[r2SCAN] Cr2Co2Ni3Pt (Fmmm) (remark: doubtful): volume of the unit cell = 375.2 Å³, number of formula units Z = 4
[PBE] α-gallium(III) arsenate (P3₁21): volume of the unit cell = 263.5 Å³, number of formula units Z = 3
[vdW-DF3-opt2] AgBiO₂ (silver bismuth oxide) (P2₁/m): volume of the unit cell (8 atoms) = 143.0 Å³
[HSE06] RbSnBr₂Cl (Pnma): volume of the unit cell = 720.4 Å³, number of atoms in the cell = 20
[r2SCAN] Na₄SnCl₆ (sodium tin chloride) (Cmcm): volume of the unit cell = 1034 Å³, number of formula units Z = 4
[r2SCANh] SrTi₂Nb₂O₆ (strontium titanium niobium oxide) (P4/mmm): volume of the unit cell = 133.2 Å³, number of formula units Z = 1, volume per atom = 12.11 Å³
[r2SCAN+rVV10] RbSnS4 (P21/c): volume of the unit cell (48 atoms) = 1342 Å³
[r2SCAN+U+rVV10] CsCrBr₂Cl (P4/mbm): volume of the unit cell (Z = 2) = 291.0 Å³, volume per atom = 29.10 Å³
[rVV10] InSeF (C2/m): volume of the unit cell = 262.9 Å³, number of formula units Z = 4
[BLYP] Ti-Mn-Ir-Sn compound TiMnIrSn (F-43m): volume of the unit cell (16 atoms) = 254.9 Å³
[PBEsol] KScTi₂O₆ (potassium scandium titanium oxide) (I-42m): volume of the unit cell (20 atoms) = 217.9 Å³
[r2SCAN+rVV10] Hf₂S₅ (hafnium sulfide) (P2₁/m): volume of the unit cell = 598.6 Å³, number of atoms in the cell = 28
[LDA] GeSc₂Sb₂Te₇ (P3m1): volume of the unit cell (Z = 1) = 348.7 Å³
[PET-MAD-S 1.6 (machine-learned potential)] zircon-type lutetium vanadate: volume of the unit cell = 305.8 Å³, number of atoms in the cell = 24
[r2SCAN] HfGeO₄ (hafnium germanate) (P2₁/c): volume of the unit cell (24 atoms) = 261.1 Å³
[SevenNet-l3i5 (machine-learned potential)] Gd₂TiAlO₆ (gadolinium titanium aluminum oxide) (P4/mmm): volume of the unit cell (10 atoms) = 111.8 Å³